{"formula": "CaCr2Al20", "sg": "Fd-3m", "xc": "r²SCAN", "Cv (T = 50 K) [J/(mol K)]": 71, "Cv (T = 100 K) [J/(mol K)]": 253, "Cv (T = 200 K) [J/(mol K)]": 446, "Cv (T = 298 K) [J/(mol K)]": 511, "Cv (T = 600 K) [J/(mol K)]": 557, "Cv (T = 1000 K) [J/(mol K)]": 568}
{"formula": "IrNi4", "sg": "I4/m", "case": "(101) surface, 9.0 Å film", "xc": "PBEsol+DMFT", "electronic heat capacity coefficient [mJ/(mol K²)]": 47.550}
{"formula": "orthorhombic intermetallic LaPtZn2Ga", "sg": "No. 44", "xc": "r²SCAN", "energy above hull (E_hull) [meV per atom]": 52, "cohesive energy of the solid [eV/atom]": 3.79, "density of states at the Fermi level [per eV per atom]": 0.64, "bare Sommerfeld coefficient [mJ/(mol K²)]": 7.55, "mass density [g/cm³]": 9.07, "heat of formation with spin-orbit effects included [eV/atom]": -0.707}
{"formula": "cubic C1 Hf3 N3 Ti1", "sg": "No. 221", "xc": "PBEsol+DMFT", "electronic heat capacity coefficient [mJ/(mol K²)]": 7.688}
{"formula": "orthorhombic intermetallic MnRh3", "sg": "No. 59", "xc": "r²SCAN", "energy above hull (E_hull) [meV per atom]": 31, "cohesive energy of the solid [eV/atom]": 5.08, "density of states at the Fermi level [per eV per atom]": 1.25, "bare Sommerfeld coefficient [mJ/(mol K²)]": 11.84, "mass density [g/cm³]": 10.97}
{"formula": "tetragonal Mg2 S1 Te1", "sg": "No. 122", "xc": "r²SCAN", "minimum optical phonon frequency ω_min at the Γ point (imaginary modes negative) [1/cm]": 72.73, "orientation-averaged linear thermal expansion coefficient α_L(300 K) [ppm/°C]": 5.337, "macroscopic Grüneisen parameter at 300 K": 0.563, "C_P(T = 300 K) [J/(mol K)]": 91.08, "entropy at 298.15 K [J/(mol K)]": 125.64}
{"formula": "cubic rubidium cerium protactinium oxide Rb4CePa3O12", "sg": "No. 229", "xc": "r²SCAN", "energy above hull (E_hull) [meV per atom]": 40, "cohesive energy of the solid [eV/atom]": 6.16, "density of states at the Fermi level [per eV per atom]": 0.39, "bare Sommerfeld coefficient [mJ/(mol K²)]": 18.4, "mass density [g/cm³]": 6.72, "heat of formation with spin-orbit effects included [eV/atom]": -3.187}
{"formula": "Hf2Nb2Ga", "sg": "I4/mmm", "xc": "PBEsol+DMFT", "electronic heat capacity coefficient [mJ/(mol K²)]": 11.760}
{"formula": "orthorhombic intermetallic Ho2Co3Ga9", "sg": "No. 63", "xc": "r²SCAN", "energy above hull (E_hull) [meV per atom]": 0.0, "density of states at the Fermi level [per eV per atom]": 0.35, "bare Sommerfeld coefficient [mJ/(mol K²)]": 11.6, "mass density [g/cm³]": 8.82}
{"formula": "orthorhombic intermetallic Y2Ni4In3", "sg": "No. 64", "xc": "r²SCAN", "energy above hull (E_hull) [meV per atom]": 87, "cohesive energy of the solid [eV/atom]": 4.16, "density of states at the Fermi level [per eV per atom]": 0.59, "bare Sommerfeld coefficient [mJ/(mol K²)]": 12.51, "mass density [g/cm³]": 7.77}
{"formula": "cubic intermetallic LiPd7", "sg": "No. 225", "xc": "r²SCAN", "energy above hull (E_hull) [meV per atom]": 0.0, "cohesive energy of the solid [eV/atom]": 3.95, "density of states at the Fermi level [per eV per atom]": 1.12, "bare Sommerfeld coefficient [mJ/(mol K²)]": 21.04, "mass density [g/cm³]": 10.7}
{"formula": "La3Al", "sg": "Pm-3m", "xc": "r2SCAN, harmonic, at constant volume", "harmonic vibrational heat capacity at 298 K calculated with r2SCAN [J/(mol K)]": 98.0}
{"formula": "trigonal intermetallic Ag3Zn4Ga2", "sg": "No. 156", "xc": "r²SCAN", "energy above hull (E_hull) [meV per atom]": 70, "cohesive energy of the solid [eV/atom]": 2.21, "density of states at the Fermi level [per eV per atom]": 0.26, "bare Sommerfeld coefficient [mJ/(mol K²)]": 5.49, "mass density [g/cm³]": 8.29}
{"formula": "a-(La2O3)0.429(TiO2)0.357(ZrO2)0.143(SiO2)0.071", "xc": "r2SCAN+rVV10", "remark": "a learned potential made the glass", "vibrational entropy at 300 K [k_B per atom]": 2.72, "zero-point energy [meV per atom]": 61.1}
{"formula": "tetragonal molybdenum digermanide (MoGe2)", "xc": "PBEsol+DMFT", "electronic heat capacity coefficient [mJ/(mol K²)]": 1.317}
{"formula": "orthorhombic intermetallic Ti3MoIr2", "sg": "No. 65", "xc": "r²SCAN", "energy above hull (E_hull) [meV per atom]": 0.0, "cohesive energy of the solid [eV/atom]": 6.47, "density of states at the Fermi level [per eV per atom]": 0.37, "bare Sommerfeld coefficient [mJ/(mol K²)]": 5.16, "mass density [g/cm³]": 11.54, "heat of formation with spin-orbit effects included [eV/atom]": -0.808}